DFT results

In2SbP (space group I-42d); r2SCAN+rVV10 shifted to the HSE06 gap; refractive index extrapolated to infinite wavelength 3.41; ε_inf 11.6; n at 589 nm 4.18; birefringence in the long-wavelength limit 0.010; optical birefringence at 589 nm 0.075; absorption threshold for vertical transitions at α = 1 μm⁻¹ 0.89 eV
C18H54B2P2Si4 (space group P-1); r2SCAN+rVV10; G-modulus 5.3 GPa; elastic modulus 13.3 GPa; Poisson's coefficient ν 0.26; mass per unit volume 1.11 g/cm3; bulk modulus under hydrostatic loading 8.7 GPa; universal elastic anisotropy index 2.0
ScHfZnAl (space group P4mm); r2SCAN meta-GGA; zz component of the Al electric-field-gradient tensor in its principal axis system -1.09 ×10²¹ V/m²; quadrupole asymmetry parameter for aluminum 0.00; Al quadrupolar coupling constant C_Q (absolute value) 3.85 MHz; highest Al NQR frequency 1.16 MHz
Fe8Ga (space group R-3); r2SCAN meta-GGA; incompressibility 166 GPa
hexagonal scandium oxysulfide (0001) covered by hexagonal lithium phosphide (0001); r2SCAN+rVV10; work of separation W_sep 0.634 J m⁻²; minimum atom–atom distance between film and substrate 1.97 angstrom; interface dipole potential -0.620 eV
Fr4H3F (space group Pm-3m); r2SCAN+rVV10; E above hull 5 meV per atom; mass per unit volume 6.11 g/cm3; formation energy per atom including spin-orbit coupling -0.877 eV/atom
Ba2Ag4SnSb3 (space group P-4m2); r2SCAN+rVV10; mass per unit volume 7.42 g/cm3
hexagonal aluminum nitride (11-20) covered by orthorhombic Ag2BaSnSe4 (001); r2SCAN+rVV10; work of separation W_sep 0.857 J m⁻²; minimum atom–atom distance between film and substrate 2.31 angstrom; interface dipole potential 0.752 eV